Calculated properties

Task: estimate the r²SCAN result for the (112) surface of DyFe5B2 [Immm].
Answer: surface energy 2.43 J m-2

Task: estimate the r²SCAN result for cubic SnPdAs [F-43m, no. 216].
Answer: absorption cross section per unit volume of a small sphere in water from 400 to 700 nm 13 μm²/μm³ and absorption cross section per unit volume of a small sphere in water from 700 to 1350 nm 6.6 μm²/μm³

Task: estimate the r2SCAN+rVV10 result for non-crystalline Se-Sb-Sn (34 at.% Sb and 8 at.% Sn, balance Se) (remark: a learned potential made the glass).
Answer: density (d) 5.297 g/cm³, modulus of elasticity 20.935 GPa, mean number of nearest neighbours 2.640, average bond length d_avg 2.676 angstrom and formation energy relative to the pure elements -0.219 eV per atom

Task: estimate the r²SCAN result for cubic AlMoVTi [F-43m, no. 216].
Answer: Im ε_inter at ħω = 3 eV 25 and Im ε_inter at ħω = 5 eV 10

Q: What does HSE06 give for tetragonal InPt5Ge [P4/mmm, no. 123] (+1.5% biaxial strain in (001), no Poisson relaxation)?
A: The calculated E_g is 0.00 eV.

Q: What does r2SCAN with HSE06 band edges give for a C-for-O substitution in cubic Bi2Pt2O7 (bismuth platinate) [Fd-3m, no. 227] (at (0.42, 0.12, 0.12), Wyckoff 48f) (remark: further charges may be stable)?
A: The FWHM at 300 K of the luminescence from hole capture by a centre of charge -1 is 0.29 eV.

Q: What does vdW-DF3-opt1 give for trigonal Al2Pt2Ir [P-3m1, no. 164]?
A: The lowest optical phonon frequency at Γ (imaginary shown as negative) is 116.0 1/cm.

Task: estimate the r²SCAN result for TiPd6Au2 [C2/m].
Answer: mean atomic volume 15.4 Å³/atom

Task: estimate the r²SCAN result for rhombohedral CoLa2Ca [R-3m, no. 166].
Answer: shear modulus 8.3 GPa, modulus of elasticity 22.2 GPa, Poisson's ratio (μ) 0.34, theoretical density 4.50 g/cm³, K 22.5 GPa and universal anisotropy index (5G_V/G_R + K_V/K_R − 6) 1.9

Q: What does r2SCAN+rVV10 shifted to the HSE06 gap give for monoclinic Er2PmK3Te6 [C2/m, no. 12]?
A: The refractive index at 589 nm normal to the ab plane is 2.57, the RI at 589 nm (along b) is 2.89 and the index of refraction along a at a wavelength of 589 nm is 2.89.

Q: What does PET-OMat-S (machine-learned potential) give for tetragonal WO3 (tungstic oxide) [P-421m, no. 113] (biaxially strained by -1.5% in the (100) plane) (remark: doubtful; without LO-TO splitting)?
A: The maximum zone-center phonon frequency (no LO-TO splitting) is 990 1/cm.

Q: What does r²SCAN give for SiO2 [Cc]?
A: The E_hull (compound itself excluded from the hull) is 7 meV per atom.